When CaIn2As2 (R-3m) is calculated with HSE06 hybrid DFT, the calculated least direct gap is 0.47 eV and the calculated band gap with spin-orbit coupling is 0.46 eV.
When Cd3In2Se6 (R3, No. 146) is calculated with r2SCAN+rVV10, the calculated least direct gap is 1.20 eV.
When Pb2Mg(BO3)2 (C2/m) is calculated with HSE06 hybrid DFT, the calculated least direct gap is 4.13 eV, the calculated band gap with spin-orbit coupling is 3.38 eV and the calculated least direct gap with spin-orbit coupling is 3.79 eV.
We ran HSE06 hybrid DFT on Ba2CdSi2O7 (P-42_1m, No. 113) and found that its calculated least direct gap is 5.44 eV and its calculated band gap with spin-orbit coupling is 5.05 eV.
We ran HSE06 hybrid DFT on Sc4C2PH (Cmcm, No. 63) and found that its calculated least direct gap is 0.39 eV, its calculated band gap with spin-orbit coupling is 0.39 eV and its calculated least direct gap with spin-orbit coupling is 0.39 eV.
When AgZnInS3 (Cm, No. 8) is calculated with HSE06 hybrid DFT, the calculated least direct gap is 1.55 eV and the calculated band gap with spin-orbit coupling is 1.53 eV.
When C12H20CoN2O12 (P-1, No. 2) is calculated with HSE06 hybrid DFT, the calculated least direct gap is 3.29 eV.
When LiZnBO3 (P-1, No. 2) is calculated with GW (G0W0 from r2SCAN), the calculated least direct gap is 6.81 eV, the quasiparticle weight at valence top is 0.80, the quasiparticle weight at conduction bottom is 0.85, the calculated band gap with spin-orbit coupling is 6.72 eV and the calculated least direct gap with spin-orbit coupling is 6.81 eV.
We ran r2SCANh on chalcopyrite zinc germanium phosphide (based on the r2SCAN crystal structure) and found that its calculated least direct gap is 2.10 eV. When it is measured, the smallest direct gap is 2.39 eV (300 K, reflectance spectra).
We ran HSE06 hybrid DFT on SrCaLa3AlO8 (Amm2, No. 38) and found that its calculated least direct gap is 4.36 eV, its calculated band gap with spin-orbit coupling is 4.28 eV, its density is 5.84 g/cm³ and its energy above competing phases is 126 meV/atom.
When C10H9ClO3 (P-1, No. 2) is calculated with HSE06 hybrid DFT, the calculated least direct gap is 3.05 eV and the calculated band gap with spin-orbit coupling is 3.05 eV.
We ran HSE06 hybrid DFT on Sr3AsCl3 (Pm-3m, No. 221) and found that its calculated least direct gap is 2.42 eV and its calculated band gap with spin-orbit coupling is 2.36 eV.